Simulation summary

Ca2HfNF5 (Imm2, no. 44) was studied in r2SCAN, where its cell volume V (Z = 2) equals 230.9 Å³ and its volume per atom equals 12.83 Å³.
Within PBEsol, Co3Ga (I4/mmm) is found to have a cell volume V (8 atoms) of 88.34 Å³.
Ge8SSe7 (Cm) was studied in rev-vdW-DF2, where its cell volume V (32 atoms) equals 741.6 Å³.
Al2PAs (R3m) was studied in GFN1-xTB (tight binding), where its cell volume V (hexagonal axes) equals 257.4 Å³ and its number of formula units Z equals 3.
Within PET-OMAD-S+D3(BJ) (machine-learned potential), BiSc3SeTe5 (Cm, no. 8) is found to have a cell volume V (Z = 2) of 520.2 Å³ and a volume per atom of 26.01 Å³.
GaAsO4 (I-4) was studied in HSE06, where its cell volume V (Z = 2) equals 201.8 Å³.
Pd2AgZn (Fm-3m) was studied in PET-OMAD-S (machine-learned potential), where its cell volume V equals 234.9 Å³, its number of atoms in the cell equals 16 and its volume per atom equals 14.68 Å³.
Cd2PI (R3m, no. 160) was studied in PBE+D3, where its cell volume V (hexagonal axes) equals 377.3 Å³, its number of atoms in the cell equals 12 and its volume per atom equals 31.44 Å³.
Within PET-OMAD-S (machine-learned potential), zirconium ditelluride (ZrTe2) (C2/m, no. 12) is found to have a cell volume V of 307.8 Å³ and a number of atoms in the cell of 12.
Within r²SCAN+U, Cr2OCl2 (C2/c, no. 15) is found to have a cell volume V (40 atoms) of 762.4 Å³.
KNa3Te2O6 (P-3, no. 147) was studied in PBEsol, where its cell volume V equals 192.7 Å³, its number of formula units Z equals 1 and its volume per atom equals 16.06 Å³.
Within r2SCAN, YSc2Ge (P21/c) is found to have a cell volume V (Z = 20) of 1898 Å³.
Within BEEF-vdW, intermetallic Y6Mg23 (Fm-3m, no. 225) is found to have a cell volume V (Z = 4) of 2902 Å³ and a volume per atom of 25.02 Å³.
Within rigid-ion Morse (force field), BaZrSi3O9 (P-6c2) is found to have a cell volume V (Z = 2) of 411.5 Å³ and a volume per atom of 14.70 Å³.
the niobium tin platinum selenide NbSn2PtSe8 (P2/m, no. 10) was studied in optPBE-vdW, where its cell volume V equals 313.5 Å³ and its number of atoms in the cell equals 12.
Within PET-OMAD-S (machine-learned potential), the hafnium titanium tantalum silicide HfTi2TaSi8 (Pm, no. 6) is found to have a cell volume V (Z = 1) of 174.7 Å³ and a volume per atom of 14.56 Å³.
TiTa2C3 (C2/m) was studied in r2SCAN, where its cell volume V equals 129.6 Å³ and its number of formula units Z equals 2.
Within optB86b-vdW, MoSSe (P-3m1, no. 164) is found to have a cell volume V (6 atoms) of 115.2 Å³.
Within PBEsol, zinc-blende CdTe (F-43m) is found to have a cell volume V (Z = 4) of 273.7 Å³.
Within PBEsol, indium niobate (InNbO4) (C2/c, no. 15) is found to have a cell volume V (Z = 4) of 277.5 Å³ and a volume per atom of 11.56 Å³.
intermetallic La2Ag4Al3Sn (P-4m2, no. 115) was studied in r2SCAN, where its cell volume V equals 221.2 Å³ and its number of atoms in the cell equals 10.
Within PET-OMat-S (machine-learned potential), D0a MoNi3 is found to have a cell volume V (Z = 2) of 94.42 Å³.
MgZn2O3 (Ama2) was studied in rigid-ion Morse (force field), where its cell volume V (24 atoms) equals 349.1 Å³.
AuAgF6 (P312) was studied in PBEsol, where its cell volume V equals 116.8 Å³ and its number of atoms in the cell equals 8.